DFT results

* Bi₂Ca₂Sr [P3̄m1, No. 164]: r2SCAN+rVV10 shifted to the HSE06 gap calculated absorption edge offset above Eg 0.30 eV, direct optical absorption onset E_onset at 10 μm⁻¹ 2.16 eV, direct optical absorption coefficient α at λ = 589 nm 4.4 per μm, ideal PCE at 0.5 μm absorber thickness (direct transitions only) 25.0 %
* CoRuVSi₃ [R3m, No. 160], neutral antisite ruthenium on the cobalt sublattice (Ru_Co), periodic cell with 24 atoms: MS1 density of states N(E) averaged over approximately EF ± 0.4 eV 0.566 states/eV per atom
* YMn2Si2 [I4/mmm], Ga substituting for Si, 25% Ga: PBEsol+DMFT largest persistent d-electron local moment in the paramagnet 2.027 μ_B, largest instantaneous d-shell magnetic moment 2.672 μ_B
* Ga₂In₃Sb₅ [I4̄m2, No. 119], (100) surface plane, 6.7 Å slab: DFT (LDA) (remark: doubtful: it includes the strain energy of another functional's geometry) γ_surf 0.6 J m⁻²